Calculated properties

DFT-HSE06 gives monoclinic ordered BeGe0.5Si0.5As2 in C2, #5 a computed band gap of 1.53 eV.
DFT-HSE06 gives trigonal Cs3H2I in P-3m1, #164 a computed band gap of 3.64 eV.